Simulation summary

We ran PBE0 with 20% exact exchange on LiSr2MnH6 [Fm-3m] (share: 20) and found that its PBE0 band gap with 20% exact exchange is 3.47 eV.